## delafossite silver aluminium oxide (R-3m), substitutional Cr on the Ag site, 25% Cr
AM05 results
total magnetic moment per cell: 4.991 μ_B
largest on-site spin moment: 3.590 μ_B

## ScNi/AlGaSb2 (001) interface
r2SCAN meta-GGA results
interface energy: -0.08 J/m^2